HgPt4Te3 in Pm | r2SCAN-L | volume of the unit cell (Z = 1) 190.6 Å³
anti-Ruddlesden-Popper Ca4Sb2O in I4/mmm | DFT-r2SCAN | cell volume V (Z = 2) 357.4 Å³